First-principles data

At the r2SCAN with spin–orbit coupling level, ZrTe5 [Cmcm] (remark: The undoped crystal's own electrons and holes change the coefficient by 10 μV/K or more up to 10¹⁹ per cm³ at 300 K, up to 10²⁰ at 600 K and up to 10²⁰ at 900 K, and the second set's often at heavier doping and lower temperature too. Those values, of which some even have their sign reversed, hang on the gap, and on giving electrons and holes the same relaxation time. r2SCAN usually makes a gap too narrow. HSE06 gives these bands a gap of 0.07 eV) shows a Seebeck coefficient Sa of the undoped material at 300 K of -55 uV/K, a Seebeck coefficient Sa of the undoped material at 600 K of -25 uV/K, an intrinsic b-axis thermopower at 600 K of -215 uV/K and an intrinsic b-axis thermopower at 900 K of -197 uV/K. At the rSCAN level, cubic double perovskite Sr2AlNbO6 ((111) biaxial strain, ε = +3%) shows a computed minimum direct band gap of 3.238 eV.